Simulation summary

crystal & space group & functional & result \\
\hline
La2Mg4NiAu & Amm2 & DFT-r2SCAN & volume of the conventional unit cell 377.9 Å³; number of formula units Z 2; volume per atom 23.62 Å³ \\
simple cubic Bi & Pm-3m & r²SCAN+rVV10 & volume of the conventional unit cell (1 atom) 34.03 Å³; volume per atom 34.03 Å³ \\
Cd$_3$ClI$_2$P & Pm & MACE-MPA-0 (machine-learned potential) & volume of the conventional unit cell 247.3 Å³; number of formula units Z 1 \\
AsPRb$_6$ & P$\bar{6}$m2 & PET-OMAD-S (machine-learned potential) & volume of the conventional unit cell 323.5 Å³; number of atoms in the cell 8 \\
CuGaP$_4$Si$_2$ & I$\bar{4}$2m & r²SCAN+rVV10 & volume of the conventional unit cell (Z = 2) 291.8 Å³ \\
Ru$_3$Ti$_5$ & P4/mmm & DFT-PBEsol & volume of the conventional unit cell (8 atoms) 116.7 Å³ \\
BaLa4Sb2 & P4/mmm & DFT-PBE & volume of the conventional unit cell 259.8 Å³; number of formula units Z 1; volume per atom 37.11 Å³ \\
GaP$_2$Tl & I$\bar{4}$2d & DFT-HSE06 & volume of the conventional unit cell 376.0 Å³; number of atoms in the cell 16 \\
V3Te4 & P63/m & DFT-r2SCAN & volume of the conventional unit cell (14 atoms) 328.8 Å³ \\
As$_3$Bi$_4$Hf$_4$Sb & I4mm & PET-OMat-S (machine-learned potential) & volume of the conventional unit cell 596.0 Å³; number of formula units Z 2 \\
Cr$_2$C (dichromium carbide) & Fddd & DFT-PBEsol & volume of the conventional unit cell (48 atoms) 417.1 Å³; volume per atom 8.690 Å³ \\
CdPb$_2$Se$_4$Sn & R$\bar{3}$m & PET-OMat-S (machine-learned potential) & volume of the conventional unit cell (hexagonal axes) 667.3 Å³; number of atoms in the cell 24 \\